Computed values

Within r²SCAN, Mg4Au3 (space group R-3m) is found to have a density of states at the Fermi energy of 0.26 per eV per atom. V2BC (space group Amm2) was studied in HSE, where its theoretical energy band gap equals 0.00 eV.